| compound | space group | system | experimental value | method | static dielectric constant |
|---|---|---|---|---|---|
| SrSiF6 (strontium fluorosilicate) | R-3 | - | - | DFT-PBEsol | 4 |
| BaAlInSe2Te2 | Ama2 | - | - | DFT-PBEsol | 12 |
| rocksalt silver(I) chloride | - | - | static permittivity = 12.3 (rock salt (B1), at 1 MHz) | RPBE | 27 |
| BiGaS3 | P21/m | - | - | DFT-PBEsol | 18 |
| PbSb2O6-type manganese(II) antimonate | - | - | - | r²SCAN+U and HSE06 | 11 |
| AuSbS2 | C2/c | - | - | r²SCAN and r²SCAN+rVV10 | 11 |
| MnSnO4 | Cmmm | - | - | r²SCAN+U and PBEsol+U | 17 |
| ZnSc2S4 thiospinel | - | - | - | DFT-r2SCAN | 15 |
| Zn2GeTe4 | I-42m | - | - | r²SCAN and r²SCAN+rVV10 | 12 |
| NiS3O9 | Cc | - | - | r²SCAN+U and HSE06 | 5 |
| Tl2InSbSe4 | R-3m | - | - | DFT-r2SCAN | 93 |
| layered alpha-lithium metaaluminate | - | - | - | DFT-r2SCAN | 11 |
| Ca2MnO4 (dicalcium manganate) | I4/mmm | - | - | r²SCAN+U and HSE06 | 23 |
| Cs3PuO4(OH)2·3H2O | C2/c | - | - | r²SCAN and HSE06 | 7 |
| CaZn2O3 | I-4m2 | - | - | DFT-PBEsol | 9 |
| C2H2O4Pb | P212121 | - | - | r²SCAN and r²SCAN+rVV10 | 15 |
| AlN | Fm-3m | - | AlN (wurtzite, P63mc): static permittivity = 8.5 (300 K) | DFT-r2SCAN | 18 |
| BaAg2SiF8 | P2/m | - | - | DFT-r2SCAN | 8 |
| ZnFeVO4 | C2/m | - | - | r²SCAN+U and HSE06 | 14 |
| AlSiCN | P3m1 | - | - | DFT-r2SCAN | 9 |
| EuF2 (europium difluoride) | Fm-3m | - | static permittivity = 7.7 (298 K, at 1-300 kHz) | B3LYP | 9 |
| Sr3CaO4 | Cmmm | - | - | DFT-r2SCAN | 18 |
| MgCdGe2P4 | I-4 | - | - | DFT-r2SCAN | 12 |
| Mg2CdZnSe4 | Cm | -0.8% isotropic strain within the (001) plane | - | DFT-PBEsol | 9 |